[BLYP] S7SeSn4 (space group R3m): unit cell volume (hexagonal axes) = 984.9 Å³, number of atoms in the cell = 36